Nb₇Ga₂₄Sb (P4/mmm, No. 123), dilute Sb solute by r²SCAN (remark: with the Sb on Ga) => heat of solution of the dopant 1.56 eV, heat of solution of the dopant at saturation 1.82 eV, change of volume by one atom of the dopant 8.9 Å³, binding energy of the dopant with a vacancy 0.89 eV